Simulation summary

DFT (r2SCAN) run on Ca4LaBi3O (P4/mmm) finished: V/N = 29 Å^3/atom
DFT (r2SCAN) run on Ba2Cu3F10 (C2/m) finished: V/N = 14 Å^3/atom
DFT (r2SCAN) run on La3Pt2Cu4 (C2/m) finished: mean Bader basin volume V_Bader of La = 21.7 Å^3, mean Bader basin volume V_Bader of Pt = 27.0 Å^3, mean Bader basin volume V_Bader of Cu = 18.1 Å^3
r²SCAN+rVV10 run on In(101)/BaNbO3(111) interface finished: interfacial work of separation = 2.10 J/m^2, d_min (film–substrate) = 2.97 Å, contact potential difference = -0.131 eV